Ru₂MoAl₇Co [Cm] by vdW-DF2 (remark: another spin order may be lower) -> net moment 1.46 μB/formula unit
Sr2TiRuO6 [I4/m] by HSE06 hybrid DFT -> total spin moment per formula unit 2.0 μB
ScZn₂Ge₃ [Pmm2] by r2SCAN meta-GGA -> total magnetic moment 0.00 μB per formula unit
LuYBi₂O₆ [R3] by r2SCAN meta-GGA -> net magnetic moment 0.00 μB/formula unit
Bi₂MgZrO₆ [R3] by r2SCAN meta-GGA -> magnetic moment per formula unit 0.00 μB
Cu₂MgSnS₄ [I-42m] by r²SCAN+rVV10 -> magnetic moment 0.00 μB per formula unit
gaudefroyite (Ca₄Mn₃O₃(BO₃)₃(CO₃)) by r²SCAN+U -> total magnetic moment per formula unit 12.00 μ_B
cubic SrRuO₃ [Pm-3m] by DFT (PBEsol) -> total spin moment 1.46 μB/formula unit
MgPdBi₂ [Cmcm] by r²SCAN+rVV10 -> total magnetic moment per formula unit 0.00 μ_B
MoAlGe₂ [P4₂/mnm] by r2SCAN meta-GGA -> total magnetic moment per formula unit 0.00 μB
K₄Co₇O₁₄ [R3] by r²SCAN+U+rVV10 -> total spin moment 0.00 μB/formula unit
LaEuPo₂ [P4/mmm] by PBEsol+U (remark: another spin order may be lower) -> net magnetic moment 7.05 μB/formula unit
NiB2SiO6 [R-3] by TPSS -> magnetic moment 2.02 μB/formula unit
Rh₄Pt₄Sb [Cmmm] by r2SCAN meta-GGA (remark: the magnetic order is undecided) -> total magnetic moment 0.00 μB/formula unit
Ba₂AgC [P1] by r2SCAN meta-GGA (remark: the magnetic order is undecided) -> magnetic moment per formula unit 0.1 μB
α-K₂AgF₄ by r2SCAN meta-GGA -> magnetic moment 1.00 μB per formula unit
Be₂ScF₇ [Pa-3] by PBE0 -> magnetic moment per formula unit 0.00 μB
double perovskite Ca₂FeMoO₆ by r²SCAN+U -> net moment per formula unit 4.0 μB
Sc₂CrAg [P4/mmm] by TM (remark: another spin order may be lower) -> net moment 2.19 μB/formula unit
Lu2MoO5 [I4/m] by r2SCAN meta-GGA -> net moment 0.00 μB/formula unit
Fe₃Co₂Pd [P4/mmm] by DFT (PBEsol) (remark: another spin order may be lower) -> magnetic moment 12.25 μB/formula unit
Ag8GaAl2 [P21/m] by r2SCAN meta-GGA -> total magnetic moment 0.00 μB/formula unit
InAl4Sb5 [Imm2] by r²SCAN+rVV10 -> total magnetic moment 0.00 μB per formula unit
PbReO₄Cl [Pmn2₁] by r2SCAN meta-GGA -> total moment μ_tot 0.00 μB per formula unit